Computed values

Calculations on CuZn2AlS4 (No. 121) with r²SCAN+D3(BJ)-ATM yield a cell volume of 300.0 Å³ and a number of atoms in the cell of 16.